crystal; system; method; remark; result
amorphous Nb2O5; interstitial Ag, mean over sites, Fermi level at the valence band's top, against fcc Ag; DFT (r2SCAN); "the same calculation in HSE06 failed its lab check; a learned potential made the glass; only 2 of 6 sites gave a value"; formation energy E^f[X^q] at q = -1 4.51 eV
amorphous TiO2; W on Ti's site, mean over sites, Fermi level at the valence band's top, against bcc W and ω-Ti; DFT (r2SCAN); "the same calculation in HSE06 failed its lab check; a learned potential made the glass"; "formation energy E^f[X^q] at q = +2 -1.24 eV; formation energy E^f[X^q] at q = +1 1.46 eV; formation energy E^f[X^q] at q = 0 4.39 eV; formation energy E^f[X^q] at q = -1 7.26 eV"